compound & symmetry & functional & result \\
\hline
Li3TlCl6 & R3 & r2SCAN & magnetic moment 0.00 μB per formula unit \\
MgZn3As3 & Imm2 & r2SCAN & net magnetic moment 0.00 μB/formula unit \\
GdWB2 & Pnma & r2SCAN & net moment per formula unit 7.2 μB \\
RhPt3 & Pm-3m & r2SCAN & magnetic moment per formula unit 2.06 μB \\